{"formula": "ordered Hf0.75Ti0.25Se2", "sg": "R-3m", "case": "under 3 GPa", "xc": "r2SCAN+D3(BJ)", "(V − V_0)/V_0 [%]": -7.074}
{"formula": "MoN2Nb", "sg": "R-3m", "case": "under 12 GPa", "xc": "r2SCAN", "(V − V_0)/V_0 [%]": -3.315}
{"formula": "C4H8N3O4As", "sg": "P1", "case": "under 1 GPa", "xc": "r2SCAN+D3(BJ)", "(V − V_0)/V_0 [%]": -5.585}
{"formula": "CoSiSm", "sg": "P4/nmm", "case": "under 6 GPa", "xc": "PBEsol", "(V − V_0)/V_0 [%]": -7.122}
{"formula": "FeRh5", "sg": "P4/mmm", "case": "under 10 GPa", "xc": "PBEsol", "remark": "not the ground state", "(V − V_0)/V_0 [%]": -3.440}